DFT results

With DFT-r2SCAN, we obtain for Ba2BiIrO6 in R-3, no. 148 a largest atomic moment of 0.85 μB, a magnetisation of 0.00 T and a lead of parallel spins over the best other order of -3 meV per magnetic atom.

With DFT-r2SCAN, we obtain for ZrTiN2 in R-3m, no. 166 a shear modulus of 168 GPa and a Young's modulus of 418 GPa.

Calculations on CsICl6 in C2/c, no. 15 with r²SCAN+rVV10 yield a shear modulus of 7.9 GPa, a Young's modulus of 19.9 GPa, a Poisson ratio of 0.26, a density of 3.31 g/cm³, a hydrostatic bulk modulus of 13.8 GPa and a universal anisotropy index of 0.18.

With DFT-PBEsol, we obtain for Zr2InN MAX phase (+1.5% biaxial strain in the (0001) plane, other dimensions held) a lowest optical phonon at the zone centre (negative if imaginary) of 63.95 cm⁻¹.

With DFT-HSE06, we obtain for MgTiCu2Ga2 in P-3m1, no. 164 (on the lattice of MgScCu2Ga2) a calculated band gap of 0.00 eV.

With r²SCAN+rVV10, we obtain for Ag2MgGeTe4 in I-42m, no. 121 a density of 5.43 g/cm³, an energy above competing phases of 37 meV/atom and a cohesive energy of 3.06 eV/atom.

With DFT-r2SCAN, we obtain for TiMnIrSi in F-43m a largest shear thickness coupling k2 of 0.8 %, a largest clamped film e31f of 0.79 C/m² and a largest harvesting figure of 1.4 GPa.

Calculations on LiAuS in Fddd, no. 70 with DFT-r2SCAN yield an elastic constant (C11) of 54.0 GPa, an elastic constant (C12) of 30.3 GPa, an elastic constant (C13) of 37.5 GPa, an elastic constant (C22) of 66.3 GPa, an elastic constant (C23) of 38.3 GPa and an elastic constant (C33) of 58.0 GPa.

With DFT (LDA), we obtain for Si3Ge2Sn in I-4m2, no. 119 (+2.4% uniaxial strain along [001]) a calculated smallest direct gap of 0.206 eV.

With BEEF-vdW, we obtain for 1T-NbSe2 in P-3m1 (at 4 GPa) a lowest optical phonon at the zone centre (negative if imaginary) of 150.1 cm⁻¹.

With r²SCAN+rVV10, we obtain for amorphous Si67Al33 oxynitride with 37% N (remark: a learned potential made the glass) a density of 2.85 g/cm³.

Calculations on Ta2Pd9Cu in P4/mmm with DFT-r2SCAN yield a mean Bader charge (Ta) of 1.63 e, a mean Bader charge (Pd) of -0.39 e and a mean Bader charge (Cu) of 0.22 e.

With DFT-HSE06, we obtain for Zr-site Ca neighboring Zr-site Ta in monoclinic zirconium oxide a binding energy (positive if they attract) (Ca_Zr(-2) + Ta_Zr(+1) → Ca_Zr–Ta_Zr(-1)) of 0.51 eV and a binding energy (positive if they attract) (Ca_Zr(-2) + Ta_Zr(0) → Ca_Zr–Ta_Zr(-2)) of 0.13 eV.

With DFT-r2SCAN, we obtain for Pt6Cu5P in C2/m a unscreened plasma energy of free electrons of 5.11 eV, a least unscreened plasma energy over polarisations of 4.39 eV, a plasmonic quality −ε1/ε2 at 633 nm of 0.13, a sunlight absorbed by an opaque piece of 38 %, a daylight through a 10 nm film of 21 % and a width of hyperbolic range of 0.00 eV.

When PbSeO3 (P21/m) is measured, the formation enthalpy is -127.3 kcal/mol, or -1.104 eV/atom (298 K). With DFT-r2SCAN, we obtain for molybdomenite (lead(II) selenite) a formation energy of -1.12 eV/atom.

Calculations on K2ScInO4 in P-6m2, no. 187 (2 + 2 superlattice) with DFT-PBEsol yield an onset of strong absorption (10 per μm) of 4.252 eV, a reflectance at 589 nm of 12.75 %, a refractive index at 589 nm of 2.111, an extinction coefficient at 589 nm of 0.000, a refractive index at 193 nm of 2.164 and an extinction coefficient at 193 nm of 0.773.

With DFT-HSE06, we obtain for CsYRuH6 in F-43m, no. 216 a lowest optical phonon at the zone centre (negative if imaginary) of -175.2 cm⁻¹.

With DFT-r2SCAN, we obtain for SrMgPd2Zn2 in P-3m1, no. 164 a field gradient Vzz (Sr) of -4.03 ×10²¹ V/m², a field gradient's asymmetry (Sr) of 0.00, a quadrupole coupling size (Sr) of 29.7 MHz, a highest NQR line (Sr) of 4.95 MHz, a field gradient Vzz (Mg) of 0.87 ×10²¹ V/m² and a field gradient's asymmetry (Mg) of 0.00.

With DFT-r2SCAN, we obtain for Mg on In's site next to a vacancy of O in bixbyite In2O3 in Ia-3 a binding energy (positive if they attract) (Mg_In(-1) + v_O(+2) → Mg_In–v_O(+1)) of 1.08 eV.

With AM05, we obtain for SrScS2 in Imma, no. 74 (C2/m order) (remark: doubtful: it includes the strain energy of another functional's geometry) an energy relative to the R-3m order of 75.95 meV/atom.

Calculations on K2GdIrO6 in Fm-3m, no. 225 with DFT-r2SCAN yield a sizes of spin moments (with spin-orbit coupling, Gd) of 6.78 μB, a sizes of spin moments (with spin-orbit coupling, Ir) of 0.59 μB and a net spin moment (with spin-orbit coupling) of 5.34 μB per formula unit.

With r²SCAN+rVV10, we obtain for Mg2HgTe3 in Cc, no. 9 an electrons per atom (filled shells, Hg 5d) of 10, a band centre from the valence band top (filled shells, Hg 5d) of -6.34 eV, an electrons per atom (filled shells, Te 5s) of 1.9, a band centre from the valence band top (filled shells, Te 5s) of -10.45 eV, an electrons per atom (filled shells, Te 5p) of 5.2 and a band centre from the valence band top (filled shells, Te 5p) of -1.70 eV.

With DFT-HSE06, we obtain for AgCo(SeO4)2 in C2/m, no. 12 a calculated least direct gap of 1.20 eV.

With r²SCAN+rVV10, we obtain for PbTiS2Se2 in P3m1 a volume of 23.5 Å³/atom.

Calculations on SrCaAu2Al2 in P-3m1 (on the lattice of SrCaAu2Ga2) with DFT-PBEsol yield a resistivity times mean free path, ρλ (along c) of 20.52 10⁻¹⁶ Ω m².

Calculations on CuNiRhO4 in Imma with r²SCAN+U yield a net magnetic moment of 0.00 μB/atom.

Calculations on HfPd5Au6 in Immm, no. 71 with DFT-r2SCAN yield a formation energy of -0.32 eV/atom.

With DFT-HSE06, we obtain for VTaNbIr in F-43m a lowest optical phonon at the zone centre (negative if imaginary) of 153.3 cm⁻¹.

Calculations on Rb2LaPmSe4 in P2/m, no. 10 with r²SCAN+rVV10 shifted to the HSE06 gap yield a refractive index at 589 nm (perpendicular to the ab plane) of 2.30, a refractive index at 589 nm (along b) of 2.46 and a refractive index at 589 nm (along a) of 2.46.

Calculations on Y3Ru in Pnma with DFT-r2SCAN yield a resistivity rise at 300 K of 0.35 % per K, a resistivity at 77 K of 27 μΩ cm, a resistivity of 8nm wire along best of three axes at 300 K of 150 μΩ cm, a current weighted mean free path at 300 K of 2.9 nm, a Drude lifetime at 300 K of 11 fs and an electronic thermal conductivity by Wiedemann Franz at 300 K of 5.5 W/(m K).

With DFT-PBEsol, we obtain for YCo2P2 in I4/mmm, no. 139 (-0.8% biaxial strain in the (100) plane) a lowest optical phonon at the zone centre (negative if imaginary) of 178.9 cm⁻¹.

Calculations on MoO3 in Pc with r²SCAN+rVV10 and r²SCAN yield an elastic constant (C11) of 76.3 GPa, an elastic constant (C12) of 10.6 GPa, an elastic constant (C13) of 52.1 GPa, an elastic constant (C22) of 74.4 GPa, an elastic constant (C23) of 0.3 GPa and an elastic constant (C33) of 109 GPa.